Computed values

| crystal | space group | functional | result |
|---|---|---|---|
| Ga₄As₃Sb | Amm2, No. 38 | PBE+D3 | volume of the conventional unit cell 399.2 Å³; number of atoms in the cell 16 |
| LaAs₃O₈ | Cm, No. 8 | SevenNet-0 (machine-learned potential) | unit cell volume 324.3 Å³; number of atoms in the cell 24; volume per atom 13.51 Å³ |
| LaZnAl | Imma, No. 74 | PBEsol | unit cell volume (12 atoms) 250.2 Å³ |
| Cd₂HgSSe₂ | P3m1, No. 156 | HISS+SOC | unit cell volume (6 atoms) 163.9 Å³; volume per atom 27.32 Å³ |
| BaPt₅Ge₂ | Immm, No. 71 | r2SCAN | unit-cell volume (Z = 2) 294.1 Å³; volume per atom 18.38 Å³ |
| LuBiO4 | P2/c | PBE | volume of the unit cell 157.2 Å³; number of atoms in the cell 12 |
| MoGaAl₄ | P6₃22, No. 182 | r2SCAN | unit-cell volume (12 atoms) 181.6 Å³ |
| LiAuB₂C₂ | P3̄m1, No. 164 | SevenNet-l3i5 (machine-learned potential) | unit cell volume (6 atoms) 59.84 Å³; volume per atom 9.974 Å³ |